Q: What does r2SCAN give for NiIr3 (R-3m)?
A: The states at Fermi level with spin-orbit coupling is 1.02 per eV per atom and the cohesive energy with spin-orbit coupling is 5.92 eV/atom.

Task: estimate the r2SCAN+U+rVV10 result for CdFe2Br8 (C2/m).
Answer: mean electron mass 22.00 electron masses

Q: What does r2SCAN+rVV10 give for BaSrMgAs2 (Cmc2_1)?
A: The energy of formation is -1.30 eV per atom.

Q: What does r2SCAN give for LaIr2Ga5 (Immm)?
A: The elastic constant (C11) is 154 GPa, the elastic constant (C12) is 85.1 GPa, the elastic constant (C13) is 55.0 GPa, the elastic constant (C22) is 153 GPa, the elastic constant (C23) is 83.9 GPa and the elastic constant (C33) is 145 GPa.

Task: estimate the r2SCAN result for pyrochlore iridate Y2Ir2O7.
Answer: gain of a non-collinear order over the lowest collinear one 0.0 meV per magnetic atom, gain of a non-collinear order with the crystal held 0.0 meV per magnetic atom, gain of a non-coplanar order over the lowest flat or collinear one 0.0 meV per magnetic atom, gain of the lowest order found, collinear or not, over the try's own 0.0 meV per magnetic atom, net moment per magnetic atom with spins free to turn 1.00 μB and magnetisation with spins free to turn 0.18 T

Task: estimate the r2SCAN with spin–orbit coupling result for electrons in ilmenite lithium metaniobate.
Answer: Seebeck coefficient at 600 K (doping 1e+18 per cm³) -843 μV/K, Seebeck coefficient at 600 K (doping 1e+19 per cm³) -645 μV/K, Seebeck coefficient at 600 K (doping 1e+20 per cm³) -446 μV/K and Seebeck coefficient at 600 K (doping 1e+21 per cm³) -248 μV/K

Task: estimate the Boltzmann equation in r2SCAN+rVV10 result for nickel(II) stannate (NiSnO3) (R-3) (temperature: 300).
Answer: mean width of the phonons, as a share of their frequency, at 300 K by the Boltzmann equation in r2SCAN 1.30 % and share of the lattice thermal conductivity that is tunnelling between modes at 300 K by the Boltzmann equation in r2SCAN 2.00 %

Q: What does r2SCAN+rVV10 give for CdZn4Te4Se (Imm2)?
A: The energy above hull is 13 meV/atom, the cohesive energy is 2.65 eV/atom, the density is 5.69 g/cm³ and the formation energy with spin-orbit coupling is -0.569 eV/atom.

Q: What does the study of a defect (r2SCAN+rVV10, against HSE06's band edges) give for a hydrogen interstitial (H_i) in CuAu2TaTe4 (Pma2)?
A: The defect's formation energy in mid-gap, under the growth that favours it is 1.41 eV.

Q: What does r2SCAN+rVV10 give for minyulite (KAl2(PO4)2(OH)·4H2O)?
A: The electrons per atom (filled shells, P 3p) is 1.1, the band centre from the valence band top (filled shells, P 3p) is -4.78 eV, the electrons per atom (filled shells, O 2p) is 5.1 and the band centre from the valence band top (filled shells, O 2p) is -3.10 eV.

Task: estimate the BEEF-vdW result for V5RuSi2 (P-4m2).
Answer: energy of formation -0.57 eV per atom

Task: estimate the r2SCAN result for Ba2Zn5Sn (Cmcm).
Answer: mean Bader basin volume (Ba) 27.1 Å³, mean Bader basin volume (Zn) 21.6 Å³ and mean Bader basin volume (Sn) 37.3 Å³